- PdPt₂F₉ in C2, No. 5: r²SCAN entropy of lattice vibrations at 50 K 42 J/(mol K), entropy of lattice vibrations at 100 K 110 J/(mol K), entropy of lattice vibrations at 200 K 232 J/(mol K), entropy of lattice vibrations at 298 K 325 J/(mol K), entropy of lattice vibrations at 600 K 515 J/(mol K), entropy of lattice vibrations at 1000 K 664 J/(mol K)
- Zr₆RuPd in I4/mmm, No. 139: r²SCAN energy above the ground-state hull 45 meV/atom, cohesive energy per atom 5.89 eV per atom, DOS(E_F) 1.00 per eV per atom, unrenormalised electronic heat capacity coefficient 18.96 mJ/(mol K²), density ρ 7.66 g/cc